Simulation summary

Calculations on SrSb2O6 (P63/mcm) with r2SCAN yield a vibrational entropy (50 K) of 13.5 J/(mol K), a vibrational entropy (100 K) of 45.9 J/(mol K), a vibrational entropy (200 K) of 113.4 J/(mol K), a vibrational entropy (298 K) of 171.9 J/(mol K), a vibrational entropy (600 K) of 304.2 J/(mol K) and a vibrational entropy (1000 K) of 413.1 J/(mol K).
With a learned potential, harmonic, at constant volume, without any electrons' part, on a structure that the potential relaxed and DFT didn't, we obtain for Ag2SiSeS2 (#36) (element: Ag) a harmonic heat capacity at 298 K by a learned potential of 133.8 J/(mol K).
Calculations on Pd7AuSe2 (I4/mmm) with r2SCAN yield an energy above hull of 67 meV/atom, a cohesive energy of 3.84 eV/atom, a states at Fermi level of 0.76 per eV per atom, an unenhanced Sommerfeld coefficient of 17.8 mJ/(mol K²), a density of 10.9 g/cm³ and a formation energy with spin-orbit coupling of -0.124 eV/atom.
With r2SCAN, we obtain for LiGa(SeO3)2 (#122) an isochoric heat capacity (50 K) of 30 J/(mol K), an isochoric heat capacity (100 K) of 78 J/(mol K), an isochoric heat capacity (200 K) of 145 J/(mol K), an isochoric heat capacity (298 K) of 184 J/(mol K), an isochoric heat capacity (600 K) of 228 J/(mol K) and an isochoric heat capacity (1000 K) of 241 J/(mol K).
Calculations on BaRh2Zn3 (#191) with a learned potential, harmonic, on a structure that the potential relaxed and DFT didn't yield a ratio of the lowest phonon gap's upper edge to its lower (1 if there is no gap) by a learned potential of 1, a zero-point energy by a learned potential of 24.4 meV per atom and a vibrational entropy at 298 K by a learned potential of 237.0 J/(mol K).
In the lab, Ba6Ga5N (R-3c) shows a density of 5.21 g/cm³ (trigonal, calculated from X-ray cell). Calculations on Ba6Ga5N (#167) with r2SCAN yield an energy above hull of 0.0 meV/atom, a cohesive energy of 3.17 eV/atom, a states at Fermi level of 0.55 per eV per atom, an unenhanced Sommerfeld coefficient of 15.5 mJ/(mol K²) and a density of 5.21 g/cm³.
Calculations on Y2MgGa (#123) with r2SCAN yield an energy above hull of 57 meV/atom, a cohesive energy of 3.60 eV/atom, a states at Fermi level of 0.50 per eV per atom, an unenhanced Sommerfeld coefficient of 4.72 mJ/(mol K²) and a density of 4.53 g/cm³.
Calculations on Sr2PtBiN (P4/mmm) with r2SCAN+rVV10 yield an energy above hull of 55 meV/atom, a cohesive energy of 4.33 eV/atom, a states at Fermi level of 0.26 per eV per atom, an unenhanced Sommerfeld coefficient of 3.05 mJ/(mol K²), a density of 7.97 g/cm³ and a formation energy with spin-orbit coupling of -0.853 eV/atom.
Calculations on Mg3RhAg (#63) with r2SCAN yield an energy above hull of 36 meV/atom, a cohesive energy of 2.99 eV/atom, a states at Fermi level of 0.37 per eV per atom, an unenhanced Sommerfeld coefficient of 4.35 mJ/(mol K²) and a density of 5.48 g/cm³.
Calculations on Co5NiIn2 (#139) with PBEsol+DMFT yield an electronic heat capacity coefficient γ of 197.60 mJ/(mol K²).
With r2SCAN, we obtain for CaZr2N3 (Immm) an energy above hull of 220 meV/atom, a cohesive energy of 6.25 eV/atom, a states at Fermi level of 0.47 per eV per atom, an unenhanced Sommerfeld coefficient of 6.60 mJ/(mol K²) and a density of 5.06 g/cm³.
Calculations on MgAu2Al (#123) with PET-OMAD-S (machine-learned potential) yield a lowest optical phonon at the zone centre (negative if imaginary) of 43.68 cm⁻¹, a mean linear thermal expansion coefficient at 300 K of 22.80 10⁻⁶/K, a mean Grüneisen parameter at 300 K of 2.996, a heat capacity at constant pressure at 300 K of 100.56 J/(mol K) and an entropy at 298.15 K of 169.80 J/(mol K).
Calculations on ordered PtS0.5Se0.5 (#115) with PBEsol yield an entropy at 298.15 K of 63.48 J/(mol K).
Calculations on Ta3GeN (#63) with r2SCAN yield an energy above hull of 90 meV/atom, a cohesive energy of 7.21 eV/atom, a states at Fermi level of 0.35 per eV per atom, an unenhanced Sommerfeld coefficient of 4.20 mJ/(mol K²), a density of 14.66 g/cm³ and a formation energy with spin-orbit coupling of -0.703 eV/atom.
With r2SCAN, we obtain for Ta3C2 (#167) an energy above hull of 61 meV/atom, a cohesive energy of 8.47 eV/atom, a states at Fermi level of 0.50 per eV per atom, an unenhanced Sommerfeld coefficient of 5.85 mJ/(mol K²), a density of 14.72 g/cm³ and a formation energy with spin-orbit coupling of -0.655 eV/atom.
Calculations on Mg5AgGa4 (P4/mmm) with r2SCAN yield an energy above hull of 49 meV/atom, a cohesive energy of 2.41 eV/atom, a states at Fermi level of 0.31 per eV per atom, an unenhanced Sommerfeld coefficient of 7.4 mJ/(mol K²) and a density of 4.56 g/cm³.